Within DFT (PBEsol), YAg<sub>2</sub>Ga<sub>2</sub> (space group I4/mmm) is found to have a unit cell volume of 190.8 Å³ and a number of formula units Z of 2.
Within r2SCAN+rVV10, MnNb<sub>3</sub>Se<sub>8</sub> (space group P6<sub>3</sub>/mmc) is found to have a cell volume of 522.5 Å³ and a number of formula units Z of 2.